Q: What does r2SCAN+U give for triclinic SrMn(CO3)2 (space group P-1)?
A: The unit cell volume is 240.4 Å³ and the number of formula units Z is 2.

Q: What does r2SCAN give for BaBe2Si2O7 (space group Pmn21)?
A: The unit-cell volume is 267.8 Å³ and the number of formula units Z is 2.

Task: estimate the r2SCAN+rVV10 result for Ta4VWRu2 (space group I4/mmm).
Answer: volume of the unit cell 252.5 Å³ and number of atoms in the cell 16

Q: What does PBEsol give for hexagonal V3N (space group P6322)?
A: The unit cell volume (8 atoms) is 89.44 Å³.

Task: estimate the PET-MAD-S 1.6 (machine-learned potential) result for monoclinic Sn8SSe3Te4 (space group C2/m).
Answer: unit-cell volume 945.4 Å³ and number of formula units Z 2

Task: estimate the PBEsol result for CsErZnTe3 (space group Cmcm).
Answer: cell volume V 829.7 Å³ and number of formula units Z 4

Q: What does GAM give for monoclinic WMo3P6As2 (space group Cm)?
A: The unit cell volume is 345.5 Å³ and the number of formula units Z is 2.

Q: What does PET-OMAD-S (machine-learned potential) give for Heusler LuPd2In (space group Fm-3m)?
A: The volume of the unit cell is 290.3 Å³ and the number of atoms in the cell is 16.

Task: estimate the PET-MAD-S 1.6 (machine-learned potential) result for monoclinic Sn2HfGeN4 (space group Cm).
Answer: unit-cell volume (Z = 2) 245.1 Å³

Q: What does N12 give for rhombohedral SrTeO4 (space group R-3m)?
A: The volume of the unit cell (hexagonal axes) is 225.3 Å³ and the number of formula units Z is 3.

Task: estimate the PET-MAD-S 1.6 (machine-learned potential) result for monoclinic Pb3SSe2 (space group C2/m).
Answer: unit cell volume (Z = 2) 343.5 Å³

Task: estimate the r2SCAN+rVV10 result for tetragonal Li2TiGeO5 (space group P4/nmm).
Answer: unit cell volume 191.0 Å³, number of formula units Z 2 and volume per atom 10.61 Å³

Task: estimate the r2SCAN result for orthorhombic Sr3Sn5 (space group Cmcm).
Answer: unit cell volume 1017 Å³ and number of formula units Z 4

Task: estimate the r2SCAN+rVV10 result for monoclinic La4Bi2SbP (space group P2/m).
Answer: unit cell volume 269.4 Å³, number of atoms in the cell 8 and volume per atom 33.67 Å³

Task: estimate the r2SCAN result for orthorhombic BaLaSbO5 (space group Pnma).
Answer: volume of the unit cell (32 atoms) 491.5 Å³ and volume per atom 15.36 Å³

Q: What does rev-vdW-DF2 give for monoclinic Hf2Zr2GeSi (space group C2)?
A: The cell volume is 232.1 Å³, the number of formula units Z is 2 and the volume per atom is 19.34 Å³.

Task: estimate the LDA result for cubic NiAl2 (space group Fm-3m).
Answer: volume of the unit cell 173.5 Å³ and number of atoms in the cell 12

Q: What does LDA give for OsS2 (space group Pnnm)?
A: The volume of the conventional unit cell is 91.07 Å³, the number of atoms in the cell is 6 and the volume per atom is 15.18 Å³.

Task: estimate the r2SCAN result for monoclinic SnGeSb2Se5 (space group Cm).
Answer: cell volume V 505.9 Å³ and number of atoms in the cell 18

Task: estimate the HISS result for tetragonal CuHg2AlS4 (space group I-42m).
Answer: cell volume 348.2 Å³, number of atoms in the cell 16 and volume per atom 21.77 Å³

Q: What does r2SCAN give for La6SnPbO4 (space group Cmmm)?
A: The unit cell volume (24 atoms) is 572.4 Å³.

Q: What does r2SCAN give for rhombohedral Mo7Cr (space group R-3m)?
A: The conventional cell volume (hexagonal axes) is 734.4 Å³ and the number of formula units Z is 6.

Task: estimate the PBE result for perovskite TmCoO3.
Answer: cell volume (Z = 4) 204.0 Å³ and volume per atom 10.20 Å³

Task: estimate the r2SCAN+rVV10 result for tetragonal Na2LiLuBi2 (space group P-4m2).
Answer: unit cell volume (6 atoms) 183.7 Å³